Simulation summary

BeMgS2 (Cm), T/K = 600 / r²SCAN / third- to second-order force ratio F_3/F_2 in percent at classical thermal displacements 25 / four-phonon percentage of the total scattering rate of heat-carrying phonons 11 / percentage of κ_lat carried by phonon coherences 3
LaCN2F (P2_1/m), T/K = 300 / r²SCAN / third- to second-order force ratio F_3/F_2 in percent at classical thermal displacements 15 / four-phonon percentage of the total scattering rate of heat-carrying phonons 13 / percentage of κ_lat carried by phonon coherences 9
TiCrLaCaO6 (Pc), T/K = 300 / r2SCAN+U / third- to second-order force ratio F_3/F_2 in percent at classical thermal displacements 13 / four-phonon percentage of the total scattering rate of heat-carrying phonons 6 / percentage of κ_lat carried by phonon coherences 13
Dy(OH)2Cl (P21/m), at 300 K / r2SCAN+rVV10 / third- to second-order force ratio F_3/F_2 in percent at classical thermal displacements 18